Calculated properties

compound	space group	system	theory	result
SnGeO₃	R-3, rhombohedral	N dopant on an O site	r²SCAN+rVV10, against HSE06's band edges	defect's acceptor level, above the valence-band top 0.60 eV; depth of N's deepest level 0.60 eV
AlGa₃P₄	I-42m, tetragonal	interstitial Cu atom	r²SCAN, against HSE06's band edges	defect's acceptor level, above the valence-band top 2.28 eV
BeCdTe₂	Pna2₁, orthorhombic	Sb dopant on a Te site	r²SCAN+rVV10, against HSE06's band edges	defect's acceptor level, above the valence-band top 0.67 eV; defect's deepest level, from the nearer band edge 0.67 eV